crystal & space group & system & method & remark & result \\
\hline
LiPd & P-6m2 & - & r2SCAN & metallic, and in good metals electrons carry most of the heat & κ_e at 300 K (Wiedemann–Franz, PBEsol) 200 W/m-K; B/G 2.47; longitudinal sound velocity 4.44 km s⁻¹; shear-wave speed c_s 2.28 km s⁻¹; mean acoustic wave velocity 2.55 km s⁻¹; Θ_D 317 K; lower limit of lattice thermal conductivity 0.87 W/m-K \\
Sc5CO5 (100) surface & C2/m & 9.4 Å film & r2SCAN & - & electronic density of states near the Fermi level (within about 0.2 eV) 0.436 states/eV per atom \\
Sr3Cr(BO3)3 & R-3 & - & r2SCAN+U & - & effective density of states in the valence band at 300 K 1.1e+21 cm^-3; energy offset ΔE to the next same-spin valence band 0.00 eV; energy separation between the spin-up and spin-down valence-band maxima 0.64 eV \\
gamma-Sr2GeSe4 & - & - & r2SCAN & - & bulk elastic modulus 31 GPa \\